Formula; Symmetry; Method; Remark; Net magnetic moment [μB/formula unit]
Nb₂CoHg₂O₈; C2/c, no. 15; PBE+U; another spin order may be lower; 3.00